1. orthorhombic Al2 Cr1 Ru3 (Cmmm): DFT (r2SCAN) magnetic moment 1.05 μB/formula unit
2. monoclinic Co1 Fe2 Ge1 (C2/m): hybrid DFT (HSE06) (remark: another spin order may be lower) total magnetic moment 7.96 μB per formula unit